Simulation summary

Compound	Space group	Theory	Remark	Result
Zr2MoGe2	P4/mbm	PET-OMAD-S (machine-learned potential)	-	unit cell volume (Z = 2) 173.5 Å³
trigonal In4N2PSb	P3m1, No. 156	r²SCAN+D3(BJ)-ATM	-	volume of the conventional unit cell (Z = 1) 174.6 Å³
tetragonal Ga5As4Sb	I-4m2, No. 119	GFN1-xTB (tight binding)	-	volume of the unit cell (20 atoms) 501.2 Å³
cubic NbVTa2	Fm-3m, No. 225	MACE-MPA-0 (machine-learned potential)	-	volume of the conventional unit cell 272.0 Å³; number of formula units Z 4
rhombohedral TlKF2	R-3m, No. 166	SCAN+rVV10	-	unit cell volume (hexagonal axes) 234.5 Å³; number of atoms in the cell 12
tetragonal K2ClI	P4/mmm, No. 123	MACE-MPA-0 (machine-learned potential)	-	unit cell volume 160.9 Å³; number of atoms in the cell 4
monoclinic PbSnI4	P2/m, No. 10	vdW-DF-cx	-	volume of the unit cell 244.6 Å³; number of formula units Z 1; volume per atom 40.76 Å³
monoclinic BaCoC2O6	C2/m, No. 12	PBE+U	-	cell volume (Z = 2) 253.6 Å³
orthorhombic MgFeF4	Cmmm, No. 65	PBEsol	-	unit cell volume (12 atoms) 138.5 Å³
Sb8Te9	R-3m	r²SCAN+rVV10	-	unit cell volume (hexagonal axes, 51 atoms) 1660 Å³; volume per atom 32.54 Å³
Mn2GeSi	P21	PBEsol	-	unit cell volume 94.56 Å³; number of atoms in the cell 8; volume per atom 11.82 Å³
orthorhombic BaSnF4	Amm2, No. 38	r2SCAN	-	volume of the unit cell (Z = 2) 229.2 Å³
cotunnite-type CaH2	-	r²SCAN+rVV10	-	cell volume V 140.0 Å³; number of atoms in the cell 12
rhombohedral Na4UPu3Se8	R-3m, No. 166	r²SCAN+rVV10	-	unit cell volume (hexagonal axes) 1269 Å³; number of formula units Z 3
Ta2CuCo3Al3	Amm2	r2SCAN	-	cell volume V (18 atoms) 241.2 Å³; volume per atom 13.40 Å³
monoclinic TiNb4N5	C2/m, No. 12	r2SCAN	-	cell volume V (Z = 2) 210.6 Å³
monoclinic In2GaP2As	Cm, No. 8	PET-OMAD-S+D3(BJ) (machine-learned potential)	-	volume of the unit cell (12 atoms) 284.1 Å³
trigonal CuScS2	P3m1, No. 156	r²SCAN+rVV10	-	unit-cell volume (Z = 1) 71.64 Å³
tetragonal Cs2TeSeO8	I-4m2, No. 119	MACE-MPA-0 (machine-learned potential)	doubtful: it relaxed to a cell whose proportions differ from the given one's by over 8%	volume of the conventional unit cell 604.8 Å³; number of formula units Z 2
tetragonal LiNaAl2S4	I-4, No. 82	HSE06	-	volume of the conventional unit cell 343.0 Å³; number of formula units Z 2
monoclinic C8H6S2	P2_1/c, No. 14	PET-OMat-S+D3(BJ) (machine-learned potential)	-	unit cell volume 372.2 Å³; number of atoms in the cell 32
orthorhombic SrEuAu2Zn4Ge2	Amm2, No. 38	MACE-MPA-0 (machine-learned potential)	-	unit cell volume (Z = 2) 418.4 Å³; volume per atom 20.92 Å³
LaMnSi2	Cmcm	HSE06	doubtful	unit cell volume 321.0 Å³; number of formula units Z 4
tetragonal ThZrSn	P4/nmm, No. 129	r2SCAN	-	unit cell volume 166.1 Å³; number of formula units Z 2
orthorhombic Sc4Zr2Ru2Al	Immm, No. 71	r2SCAN	-	cell volume (Z = 4) 745.6 Å³; volume per atom 20.71 Å³
triclinic Bi3AsO6	P-1, No. 2	r2SCAN	-	unit cell volume 361.2 Å³; number of formula units Z 2
RbCO3	R-3c	PBEsol	-	volume of the conventional unit cell (hexagonal axes) 601.0 Å³; number of formula units Z 6; volume per atom 20.03 Å³
monoclinic Hf2ZrSnTe6S2	P2/m, No. 10	r²SCAN+rVV10	-	unit cell volume 361.1 Å³; number of formula units Z 1; volume per atom 30.09 Å³
rhombohedral Bi2FeInO6	R3, No. 146	PBE	-	cell volume (hexagonal axes) 421.0 Å³; number of formula units Z 3
rhombohedral Ga4Al4N4As3P	R3m, No. 160	MACE-MPA-0 (machine-learned potential)	-	cell volume (hexagonal axes, Z = 3) 793.6 Å³; volume per atom 16.53 Å³
tetragonal In2AlSb3	I-4m2, No. 119	PET-MAD-S 1.6 (machine-learned potential)	-	unit cell volume (Z = 2) 396.4 Å³
monoclinic Mo5Ru	C2/m, No. 12	MACE-MPA-0 (machine-learned potential)	-	volume of the unit cell (Z = 2) 188.8 Å³